compound & space group & method & enthalpy of formation [eV/atom] \\
\hline
K2NaCuCl6 & P21/c & r²SCAN+rVV10 & -1.59 \\
AlLa$_3$ & Pnma & GGA-PBE & -0.13 \\